| Formula | Symmetry | Method | Plasma energy [eV] | r.m.s. Fermi speed [×10⁵ m/s] | Resistivity–mean free path product (ρλ) [×10⁻¹⁶ Ω m²] | ω_p,min [eV] | ħω_p (max) [eV] | ρλ product along the best axis [×10⁻¹⁶ Ω m²] |
|---|---|---|---|---|---|---|---|---|
| tetragonal YScMgCo | P4mm | r²SCAN | 3.35 | 5.59 | 25.6 | 2.41 | 3.73 | 20.6 |
| monoclinic Tl3Mn2ScTe6 | C2/m | r2SCAN+rVV10 | 2.44 | 4.17 | 38.3 | 2.22 | 2.75 | 29.8 |
| La6AlTe5 | C2/m | r2SCAN+rVV10 | 3.23 | 5.23 | 25.3 | 3.15 | 3.32 | 24.1 |
| tetragonal Ho5In3 | I4/mcm | r²SCAN | 2.36 | 2.90 | 27.7 | 1.80 | 3.21 | 15.9 |